{"compound": "Hf2ZrTaS8", "space_group": "C2/m", "system": "neutral Zr-on-Hf antisite, 36-atom cell", "method": "r2SCAN+D3(BJ)", "mean outward NN displacement Δr around the defect [angstrom]": 0.026, "largest displacement magnitude among host-lattice atoms [angstrom]": 0.028}